Simulation summary

compound; symmetry; theory; result
ScPd2Zn3; P6/mmm; PET-MAD-S 1.6 (machine-learned potential); "volume of the conventional unit cell 95.84 Å³; number of formula units Z 1"
TaSiC2; P3m1; DFT (LDA); volume of the conventional unit cell (4 atoms) 47.73 Å³
BaAl2; P4/nmm; PET-OMAD-S (machine-learned potential); volume of the conventional unit cell (Z = 2) 168.1 Å³
Ta2SbO6F; Imma; DFT-r2SCAN; volume of the conventional unit cell (40 atoms) 566.0 Å³